Q: What does rev-vdW-DF2 give for Pt6AuSb (space group Fm-3m)?
A: The unit cell volume is 522.2 Å³, the number of formula units Z is 4 and the volume per atom is 16.32 Å³.

Task: estimate the r2SCAN result for Al15RuCo15B (space group Pc).
Answer: unit cell volume (Z = 2) 718.7 Å³ and volume per atom 11.23 Å³

Task: estimate the PET-OMat-S (machine-learned potential) result for Ru2RhCo2 (space group R3m).
Answer: unit cell volume (hexagonal axes) 191.7 Å³ and number of formula units Z 3

Task: estimate the PBE result for VScGe2 (space group Pmn21).
Answer: unit cell volume (Z = 2) 134.4 Å³

Task: estimate the r2SCAN result for Pd4VTi (space group C2/m).
Answer: unit cell volume (Z = 2) 175.1 Å³

Q: What does HSEsol give for BiRbGeS4 (space group P21/c)?
A: The unit cell volume is 758.5 Å³ and the number of atoms in the cell is 28.

Task: estimate the HSE12s result for Ir2Nb (space group I41/amd).
Answer: unit cell volume (12 atoms) 187.3 Å³

Q: What does r2SCAN give for Ag3Ga (space group Pm-3m)?
A: The volume of the conventional unit cell (Z = 1) is 67.84 Å³ and the volume per atom is 16.96 Å³.

Task: estimate the PBEsol result for hexagonal Na3Sb (space group P63/mmc).
Answer: cell volume 230.7 Å³ and number of formula units Z 2

Q: What does PBEsol give for PbSn2Ta9 (space group C2/m)?
A: The volume of the conventional unit cell is 440.4 Å³ and the number of formula units Z is 2.

Task: estimate the r2SCAN result for Al3FeZr2 (space group R-3m).
Answer: unit-cell volume (hexagonal axes) 305.6 Å³ and number of atoms in the cell 18

Task: estimate the SevenNet-l3i5 (machine-learned potential) result for HfMoCN (space group R3m).
Answer: unit cell volume (hexagonal axes, Z = 3) 134.7 Å³

Task: estimate the r2SCAN result for SrSe4 (space group Cmmm).
Answer: cell volume V (10 atoms) 292.0 Å³ and volume per atom 29.20 Å³

Task: estimate the r2SCAN result for WMoSi4 (space group P4/mmm).
Answer: cell volume 80.34 Å³ and number of formula units Z 1

Task: estimate the MACE-MPA-0 (machine-learned potential) result for Co2Cu3NiAl6 (space group Pm).
Answer: volume of the unit cell 148.3 Å³ and number of atoms in the cell 12

Task: estimate the r2SCAN+U+rVV10 result for NiV2O6 (space group P-1).
Answer: unit cell volume 288.9 Å³ and number of atoms in the cell 27